Computed values

According to HSE06, rocksalt NNd (remark: 4f levels left out) has a computed band gap of 0.58 eV. According to r²SCAN, trigonal AgNp2O9Rb3 [P-3m1] has a field gradient Vzz (Ag) of -1.15 ×10²¹ V/m² and a field gradient's asymmetry (Ag) of 0.00. According to r²SCAN, tetragonal AgCdCuSe4Si [I-4] has a mean Bader basin volume (Ag) of 23.0 Å³, a mean Bader basin volume (Cu) of 15.4 Å³, a mean Bader basin volume (Cd) of 22.0 Å³, a mean Bader basin volume (Si) of 9.3 Å³ and a mean Bader basin volume (Se) of 30.5 Å³. According to HSE06 with spin–orbit coupling, monoclinic AsSSe [C2/m] has a undoped carriers of each sign (600 K) of 1e+17 per cm³ and a undoped carriers of each sign (900 K) of 2e+18 per cm³.